Simulation summary

r2SCAN+rVV10 gives RbAg$_2$VSe$_4$ (I$\bar{4}$2m) a net magnetic moment of 0.00 μB per formula unit.
GGA-PBEsol predicts that Ti$_6$Sb$_2$O (P$\bar{3}$m1) has a total spin moment of 0.00 μB/formula unit.
r2SCAN+rVV10 predicts that NaRh$_2$NbO$_6$ (P2$_1$/m) has a total magnetic moment per formula unit of 0.00 μB.
r²SCAN predicts that Ca$_2$FePt$_2$ (Immm) has a net moment per formula unit of 0.00 μB.
r²SCAN gives Ge$_2$C (P4$_2$/ncm) a magnetic moment of 0.00 μB per formula unit.
r²SCAN gives Y$_4$PdPt (Pmc2$_1$) a total spin moment per formula unit of 0.00 μB.
r2SCAN+D3(BJ)-ATM predicts that Sr$_2$CaRu$_3$O$_9$ (P4/mmm) (remark: another spin order may be lower) has a magnetic moment of 6.24 μB per formula unit.
r2SCAN+rVV10 predicts that Sr$_2$Mg$_4$SbAs$_3$ (P$\bar{3}$m1) has a net magnetic moment of 0.00 μB per formula unit.